Computed values

Calculations on Cd2Sn2STe3 (Pmmm) with DFT-r2SCAN yield a unit-cell volume of 225.3 Å³, a number of atoms in the cell of 8 and a volume per atom of 28.16 Å³.
Calculations on FeSeS (#31) with DFT-PBEsol yield a unit-cell volume of 86.69 Å³, a number of atoms in the cell of 6 and a volume per atom of 14.45 Å³.
With DFT-PBE, we obtain for TaSbO5 (I4mm) a unit-cell volume (14 atoms) of 266.2 Å³.
Calculations on Co₄NiGa₅ intermetallic (#123) with DFT-r2SCAN yield a unit-cell volume of 117.4 Å³ and a number of atoms in the cell of 10.
Calculations on NdMnNi3B (P6/mmm) with DFT-r2SCAN yield a unit-cell volume (Z = 2) of 161.0 Å³.
Calculations on ordered In₀.₆Al₀.₄P (#119) with DFT-r2SCAN yield a unit-cell volume of 470.0 Å³ and a number of atoms in the cell of 20.
Calculations on wurtzite GaSb (P63mc) with PET-MAD-S 1.6+D3(BJ) (machine-learned potential) yield a unit-cell volume of 113.7 Å³, a number of atoms in the cell of 4 and a volume per atom of 28.42 Å³.
With MACE-MPA-0 (machine-learned potential), we obtain for SnZnSSe (#160) (remark: doubtful: it relaxed to a cell whose proportions differ from the given one's by over 8%) a unit-cell volume (hexagonal axes) of 366.7 Å³ and a number of atoms in the cell of 12.
Calculations on Y₂ScIrC₄ (yttrium scandium iridium carbide) (#71) with DFT-r2SCAN yield a unit-cell volume (16 atoms) of 211.4 Å³.
Calculations on CsCdF₂I (#47) with PBE+D3(BJ) yield a unit-cell volume (Z = 2) of 272.6 Å³ and a volume per atom of 27.26 Å³.
With rVV10, we obtain for ZrWS₂Te₂ (#156) a unit-cell volume (6 atoms) of 147.0 Å³ and a volume per atom of 24.51 Å³.
Calculations on ZrTi₃Si₈ (zirconium titanium silicide) (#8) with SevenNet-l3i5 (machine-learned potential) yield a unit-cell volume of 360.5 Å³, a number of formula units Z of 2 and a volume per atom of 15.02 Å³.